First-principles data

DFT (r2SCAN) predicts that orthorhombic BaCaEr₆Co₁₄Si₁₄ in Pmma has a cell volume V of 1120 Å³ and a number of formula units Z of 2.

DFT (r2SCAN) predicts that FePd9Sb2 in P4/mmm has a cell volume V (Z = 1) of 187.4 Å³.

MACE-MPA-0 (machine-learned potential) gives orthorhombic Mg₂PtO₄ in Pbam a cell volume V (Z = 2) of 146.5 Å³.

vdW-DF-C09 gives 1T-NbSe2 in P-3m1 a cell volume V of 64.54 Å³, a number of formula units Z of 1 and a volume per atom of 21.51 Å³.

SCAN predicts that cubic BAs in F-43m has a cell volume V of 108.9 Å³ and a number of atoms in the cell of 8.

DFT-PBEsol predicts that Cs2Ni2CoS4 in Fmmm has a cell volume V of 844.4 Å³ and a number of atoms in the cell of 36.

PET-OMat-S (machine-learned potential) gives Sc2InYN4 in Cmmm a cell volume V of 203.8 Å³ and a number of atoms in the cell of 16.

r2SCAN+U gives tetragonal MnInWO₆ in P4₂nm a cell volume V of 208.8 Å³ and a number of formula units Z of 2.

optB88-vdW gives CoCuIn in I4mm a cell volume V (6 atoms) of 85.85 Å³.

DFT (r2SCAN) gives ScHf3C2S2 in P3m1 a cell volume V (8 atoms) of 119.7 Å³.

SCAN predicts that cubic CdMgAuSn in F4̄3m has a cell volume V of 327.1 Å³, a number of atoms in the cell of 16 and a volume per atom of 20.44 Å³.

SG4 gives trigonal Cs₃RbNa₂P₂ in P3m1 a cell volume V of 297.3 Å³ and a number of formula units Z of 1.

DFT-PBEsol gives β-MoB in Cmcm a cell volume V of 81.28 Å³ and a number of formula units Z of 4.

DFT (r2SCAN) predicts that tetragonal KYNi₃As₃O in P4/nmm has a cell volume V of 323.5 Å³, a number of atoms in the cell of 18 and a volume per atom of 17.97 Å³.

DFT-PBEsol gives monoclinic Ni₆Ga₂Zn in C2/m a cell volume V of 204.0 Å³, a number of formula units Z of 2 and a volume per atom of 11.33 Å³.

hybrid DFT (HSE06) gives trigonal Zn₃STe₂ in P3m1 a cell volume V (12 atoms) of 310.4 Å³.

DFT (r2SCAN) gives tetragonal SrNiIn₅ in P4/mmm a cell volume V of 167.6 Å³ and a number of formula units Z of 1.

GFN1-xTB (tight binding) gives monoclinic IrCoNi₂Si₄ in Pm (remark: doubtful: it relaxed to a cell whose proportions differ from the given one's by over 8%) a cell volume V of 110.5 Å³ and a number of formula units Z of 1.

DFT (r2SCAN) predicts that orthorhombic HfZrSb in Pnma has a cell volume V of 267.4 Å³ and a number of atoms in the cell of 12.

N12 predicts that monoclinic Ni₃Sn₄ in C2/m has a cell volume V of 242.3 Å³ and a number of formula units Z of 2.

optB88-vdW predicts that tetragonal ordered Al₀.₂Sc₀.₈N in I4/m has a cell volume V (20 atoms) of 219.5 Å³.

DFT (r2SCAN) predicts that hexagonal Pd₂HfSb in P6₃/mmc has a cell volume V (8 atoms) of 147.8 Å³.

DFT (r2SCAN) predicts that triclinic Ba₂Zr₃MoF₂₀ in P1 has a cell volume V (26 atoms) of 395.2 Å³.

r2SCAN+U gives CoMn2(PO4)3 in P-1 a cell volume V of 422.3 Å³, a number of atoms in the cell of 36 and a volume per atom of 11.73 Å³.